{"formula": "BaTaS3", "sg": "P63/mmc", "xc": "r2SCAN+SOC", "remark": "The undoped crystal's own electrons and holes change the coefficient by 10 μV/K or more up to 10²¹ per cm³ at 300 K, up to 10²¹ at 600 K and up to 10²¹ at 900 K, and the second set's often at heavier doping and lower temperature too. Those values, of which some even have their sign reversed, hang on the overlap, and on giving electrons and holes the same relaxation time. r2SCAN can close a real gap", "relaxation-time-normalized electrical conductivity of the undoped crystal at room temperature [×10¹⁸ per Ω m s]": 110, "relaxation-time-normalized electrical conductivity of the undoped crystal at 600 K [×10¹⁸ per Ω m s]": 110, "relaxation-time-normalized electrical conductivity of the undoped crystal at 900 K [×10¹⁸ per Ω m s]": 110}
{"formula": "Sb3SeS3", "sg": "P-1", "xc": "r2SCAN+SOC", "remark": "The undoped crystal's own electrons and holes change the coefficient by 10 μV/K or more up to 10²¹ per cm³ at 300 K, up to 10²¹ at 600 K and up to 10²¹ at 900 K, and the second set's often at heavier doping and lower temperature too. Those values, of which some even have their sign reversed, hang on the overlap, and on giving electrons and holes the same relaxation time. r2SCAN can close a real gap. HSE06 gives these bands no gap", "σ_3/τ (undoped, 300 K) [×10¹⁸ per Ω m s]": 11, "σ_3/τ (undoped, 600 K) [×10¹⁸ per Ω m s]": 10, "σ_3/τ (undoped, 900 K) [×10¹⁸ per Ω m s]": 10}
{"formula": "AuGaO2", "sg": "R-3m", "xc": "HSE06+SOC", "intrinsic electrical conductivity in the a direction divided by the relaxation time at 600 K [×10¹⁸ per Ω m s]": 0.00092, "intrinsic electrical conductivity in the a direction divided by the relaxation time at 900 K [×10¹⁸ per Ω m s]": 0.035, "σ_cc/τ at zero doping and T = 600 K [×10¹⁸ per Ω m s]": 0.00077, "σ_cc/τ at zero doping and T = 900 K [×10¹⁸ per Ω m s]": 0.031}
{"formula": "hexagonal ZrO", "xc": "r2SCAN+SOC", "remark": "The undoped crystal's own electrons and holes change the coefficient by 10 μV/K or more up to 10²⁰ per cm³ at 300 K, up to 10²¹ at 600 K and up to 10²¹ at 900 K, and the second set's often at heavier doping and lower temperature too. Those values hang on the overlap, and on giving electrons and holes the same relaxation time. r2SCAN can close a real gap. HSE06 gives these bands no gap", "relaxation-time-normalized electrical conductivity of the undoped crystal at room temperature [×10¹⁸ per Ω m s]": 13, "relaxation-time-normalized electrical conductivity of the undoped crystal at 600 K [×10¹⁸ per Ω m s]": 15, "relaxation-time-normalized electrical conductivity of the undoped crystal at 900 K [×10¹⁸ per Ω m s]": 17}